DFT results

r²SCAN gives Sc<sub>3</sub>TiC<sub>2</sub> (scandium titanium carbide) (P6<sub>3</sub>/mmc, #194) a conventional cell volume (12 atoms) of 195.0 Å³.
GGA-PBE predicts that TeSe<sub>5</sub> (C2, #5) has a conventional cell volume of 357.3 Å³ and a number of formula units Z of 2.
GGA-PBE gives S<sub>2</sub>MoO<sub>9</sub> (P4/mmm, #123) a conventional cell volume of 140.7 Å³, a number of atoms in the cell of 12 and a volume per atom of 11.73 Å³.
PET-MAD-S 1.6 (machine-learned potential) predicts that Na<sub>4</sub>GaI<sub>5</sub> (sodium gallium iodide) (C2/m, #12) has a conventional cell volume of 672.9 Å³ and a number of formula units Z of 2.
DFT-LDA predicts that the Mg-Pb-Sn compound MgPbSn (Fmmm, #69) has a conventional cell volume (24 atoms) of 612.0 Å³ and a volume per atom of 25.50 Å³.
r²SCAN gives CuBe<sub>2</sub>F<sub>6</sub> (copper beryllium fluoride) (C2/c, #15) a conventional cell volume (36 atoms) of 654.1 Å³.
r2SCAN+rVV10 gives stannic selenite (P-3, #147) a conventional cell volume of 129.8 Å³, a number of formula units Z of 1 and a volume per atom of 14.42 Å³.
r²SCAN gives LiGa<sub>2</sub>TaN<sub>4</sub> (lithium gallium tantalum nitride) (Pc, #7) a conventional cell volume of 192.2 Å³ and a number of formula units Z of 2.
GGA-PBEsol gives TiW2CN2 (Cm) a conventional cell volume of 118.7 Å³ and a number of formula units Z of 2.
r2SCAN+D3(BJ) gives InGaTe<sub>3</sub> (indium gallium telluride) (Cmc2<sub>1</sub>, #36) a conventional cell volume (Z = 4) of 643.9 Å³.
GGA-PBEsol gives Al<sub>3</sub>GaAs<sub>4</sub> (aluminum gallium arsenide) (P-43m, #215) a conventional cell volume (8 atoms) of 183.0 Å³ and a volume per atom of 22.87 Å³.
BEEF-vdW predicts that TiHfSSe<sub>3</sub> (P3m1, #156) has a conventional cell volume of 150.7 Å³ and a number of formula units Z of 1.
PBEsol0+SOC gives Ga<sub>5</sub>P<sub>2</sub>As<sub>2</sub>Sb (R3m, #160) a conventional cell volume (hexagonal axes) of 669.8 Å³ and a number of formula units Z of 3.
rev-vdW-DF2 predicts that Zr<sub>3</sub>S<sub>2</sub>Te<sub>2</sub>Se<sub>2</sub> (P1, #1) has a conventional cell volume (9 atoms) of 238.1 Å³.
r2SCAN+rVV10 gives RbSmS<sub>2</sub> (rubidium samarium sulfide) (R-3m, #166) a conventional cell volume (hexagonal axes) of 339.1 Å³, a number of formula units Z of 3 and a volume per atom of 28.26 Å³.
GGA-PBEsol predicts that Gd3ScCu16Ga4 (P-43m) has a conventional cell volume of 342.0 Å³ and a number of formula units Z of 1.